Simulation summary

Calculations on orthorhombic CaPdBi (space group Pnma) with r2SCAN+rVV10 yield a unit cell volume (Z = 4) of 285.2 Å³ and a volume per atom of 23.77 Å³. Calculations on monoclinic Bi2S3 (space group C2/m) with vdW-DF-C09 yield a unit cell volume (Z = 2) of 255.7 Å³ and a volume per atom of 25.57 Å³.